ScCu4In [F-43m]
functional: OFR2
volume: 14.2 Å³ per atom

NiMnF6 [R-3]
functional: r²SCAN+U shifted to the HSE06 gap
refractive index at 589 nm (across c): 1.78
refractive index at 589 nm (along c): 1.81

Sr5O3 [Pmmn]
functional: r2SCAN
density: 3.89 g/cm³
energy above competing phases: 55 meV/atom
cohesive energy: 4.36 eV/atom
states at Fermi level: 0.23 per eV per atom

ML ZrS2 on a Ru (0001) electrode
functional: r²SCAN+rVV10
remark: the sheet didn't stay whole
unrelaxed work of separation: 2.39 J/m²
spacing: 2.10 Å
work function of the contact: 5.15 eV
change of vacuum level on adding the sheet: 0.0889 eV

Sr3Zn9Al2 [Immm]
functional: r2SCAN
field gradient Vzz (Al): 1.39 ×10²¹ V/m²
field gradient's asymmetry (Al): 0.73
quadrupole coupling size (Al): 4.91 MHz
highest NQR line (Al): 1.36 MHz

MgPd7Au4 [P-1]
functional: r2SCAN
mean Bader charge (Mg): 1.62 e
mean Bader charge (Pd): -0.13 e
mean Bader charge (Au): -0.17 e

TiSnO4 [Cm], N on O's site, site 2a at 0.79 0 0.45
functional: HSE06
transition level above valence band (0/-1): 1.76 eV
transition level below conduction band (0/-1): 1.91 eV

(1 0 0) Nb6PdPt surface [Pm-3]
functional: r2SCAN
surface energy: 2.49 J/m²

Y4N2Te2Se [C2/m]
functional: HSE06 with spin–orbit coupling
undoped conductivity over relaxation time (600 K): 0.00036 ×10¹⁸ per Ω m s
undoped conductivity over relaxation time (900 K): 0.019 ×10¹⁸ per Ω m s

3C-silicon carbide [F-43m], C-on-Si antisite neighboring a C-on-Si antisite
functional: HSE06
binding energy (positive if they attract) (Fermi level at the valence band's top): 0.41 eV
binding energy (positive if they attract) (Fermi level at mid-gap): -0.06 eV
binding energy (positive if they attract) (Fermi level at the conduction band's bottom): -0.06 eV
binding energy (positive if they attract) (between neutral defects): -0.06 eV

Sc11Os4 [Fm-3m]
functional: r2SCAN
formation energy: -0.39 eV per atom

Ca2AgUS5 [Cmc21]
functional: r2SCAN
energy above hull: 56 meV/atom
cohesive energy: 4.71 eV/atom
density: 4.53 g/cm³
formation energy with spin-orbit coupling: -1.689 eV/atom